Calculated properties

Lu₃ThSn₂C₂ (P3m1, no. 156); GGA-PBEsol; unit cell volume 167.1 Å³; number of formula units Z 1